Computed values

LDA predicts that Tl2SnCl6 (thallium tin chloride) (space group Fm-3m) has a conventional cell volume of 868.3 Å³ and a number of formula units Z of 4.
revTPSS predicts that Zr2TaCo2 (space group I4/mmm) has a unit-cell volume of 164.6 Å³ and a number of atoms in the cell of 10.
rigid-ion Morse (force field) predicts that Ca2SiO4 (space group P-3m1) has a unit cell volume (Z = 2) of 184.2 Å³.
LDA gives MgPb2S2Se (space group Immm) a cell volume (12 atoms) of 278.9 Å³.
PBEsol predicts that Sr2Hg4TlIn intermetallic (space group R-3m) has a volume of the unit cell (hexagonal axes) of 627.2 Å³ and a number of formula units Z of 3.
PBEsol predicts that Ti3Sn intermetallic (space group Pm-3m) has a unit cell volume (Z = 1) of 69.55 Å³.
r2SCAN gives Zr3CuS (zirconium copper sulfide) (space group Cmcm) a volume of the conventional unit cell (20 atoms) of 384.2 Å³.
vdW-DF-C09 predicts that LiSr2AuO4 (lithium strontium gold oxide) (space group P4/mmm) has a unit-cell volume of 110.8 Å³ and a number of formula units Z of 1.
PBE predicts that FeH2InO4 (space group Pm) (remark: not the ground state) has a volume of the conventional unit cell of 76.69 Å³ and a number of atoms in the cell of 8.
r2SCAN gives GeSi2 (space group P3m1) a cell volume V (Z = 4) of 251.3 Å³.
r2SCAN predicts that CuSiS (space group P-3m1) has a cell volume V of 107.0 Å³ and a number of atoms in the cell of 6.
rev-vdW-DF2 predicts that HNaSe (space group P4mm) has a cell volume (3 atoms) of 75.54 Å³.
r2SCAN gives Rb2TiF5 (rubidium titanium fluoride) (space group Immm) a unit cell volume of 299.3 Å³ and a number of atoms in the cell of 16.
r2SCAN predicts that cubic Al3Ti has a unit cell volume (Z = 1) of 61.80 Å³ and a volume per atom of 15.45 Å³.
HSE06 gives VPt4Si5 (vanadium platinum silicide) (space group P3m1) a cell volume V (Z = 1) of 159.4 Å³ and a volume per atom of 15.94 Å³.
PBEsol gives CSi3Ta8 (space group P422) a unit cell volume (Z = 1) of 180.7 Å³ and a volume per atom of 15.06 Å³.
r2SCAN predicts that Ti5Ir intermetallic (space group Cmmm) has a volume of the conventional unit cell (12 atoms) of 191.7 Å³ and a volume per atom of 15.97 Å³.
LDA gives Mn6AgZnN2 (space group P4/mmm) a unit cell volume of 104.6 Å³, a number of atoms in the cell of 10 and a volume per atom of 10.46 Å³.
PBEsol predicts that In4Al2NAs5 (space group Pm) has a volume of the conventional unit cell (12 atoms) of 287.1 Å³.
r²SCAN+rVV10 predicts that Ba5O12Ti3 (space group Cm) has a unit-cell volume of 577.6 Å³ and a number of formula units Z of 2.
PET-OMat-S (machine-learned potential) predicts that In3Al2P5 (indium aluminum phosphide) (space group R3m) has a conventional cell volume (hexagonal axes) of 722.4 Å³, a number of formula units Z of 3 and a volume per atom of 24.08 Å³.
PET-OMAD-S (machine-learned potential) predicts that ZnSiPAs (space group P3m1) has a conventional cell volume (Z = 1) of 81.10 Å³ and a volume per atom of 20.28 Å³.
MACE-MPA-0 (machine-learned potential) predicts that Na2BaSnO4 (sodium barium tin oxide) (space group P-6m2) has a unit-cell volume (8 atoms) of 145.3 Å³.
MS2 predicts that FrCrTe2 (francium chromium telluride) (space group R-3m) has a unit cell volume (hexagonal axes, Z = 3) of 390.7 Å³.
rev-vdW-DF2 gives As2GeTe4 (space group C2/m) a cell volume of 389.0 Å³ and a number of formula units Z of 2.
PBE+D3(BJ) gives ordered CdS0.5Se0.5 (space group P-4m2) a unit-cell volume (4 atoms) of 107.6 Å³.
PBEsol gives K6OTe2 (space group Fm-3m) a unit cell volume of 1182 Å³, a number of atoms in the cell of 36 and a volume per atom of 32.82 Å³.
r2SCAN predicts that Sc3FeAl3Si2 (scandium iron aluminum silicide) (space group P-62m) has a unit-cell volume of 149.7 Å³, a number of atoms in the cell of 9 and a volume per atom of 16.63 Å³.
PBE+D3(BJ) gives BiSb3Se4Te2 (space group Pm) a volume of the conventional unit cell of 284.8 Å³, a number of formula units Z of 1 and a volume per atom of 28.48 Å³.
BEEF-vdW predicts that C2N2NbZr3 (space group Cmmm) has a cell volume of 194.8 Å³ and a number of atoms in the cell of 16.
r2SCAN gives Be2Mg3Se5 (space group R3m) a volume of the unit cell (hexagonal axes, 30 atoms) of 675.0 Å³.
HSE06 predicts that KNaPdAs2 (space group Cmcm) has a unit cell volume of 498.9 Å³ and a number of atoms in the cell of 20.